First-principles data

formula; symmetry; theory; result
Ge1 Hf1 N2 O1; Cc, no. 9; GGA-PBEsol; cell volume (Z = 4) 344.8 Å³
Co1 Fe2 Rh1; F-43m, no. 216; GGA-PBE; unit cell volume (16 atoms) 201.1 Å³
CuZn2AlSe4; I-4; r²SCAN+rVV10; "volume of the conventional unit cell 350.1 Å³; number of atoms in the cell 16"
rock salt lead monotelluride; -; GGA-PBE; "volume of the conventional unit cell 281.5 Å³; number of formula units Z 4"
ZnPS3; R-3; rVV10; unit-cell volume (hexagonal axes, 30 atoms) 609.4 Å³
KTlCdZrS4; I222; GGA-PBEsol; "unit cell volume 392.7 Å³; number of formula units Z 2"
Au1 In3 Ni2; Cmmm, no. 65; GGA-PBEsol; "cell volume V 220.6 Å³; number of atoms in the cell 12"
As3 Ga5 N2; Imm2, no. 44; mBEEF; "volume of the conventional unit cell 351.8 Å³; number of formula units Z 2; volume per atom 17.59 Å³"
Ag3 Au4 Sn2; P-1, no. 2; r²SCAN; cell volume (9 atoms) 169.6 Å³
aurous iodide; C2/m, no. 12; PBEsol+D3(BJ); unit cell volume (Z = 4) 250.4 Å³
CuAlSeTe; Cc; HSE; "cell volume V 394.7 Å³; number of atoms in the cell 16"
CsCl-type TiFe; -; PET-OMat (a learned potential that was trained on PBE), at its own relaxed structure and not DFT's; "unit cell volume 25.76 Å³; number of formula units Z 1; volume per atom 12.88 Å³"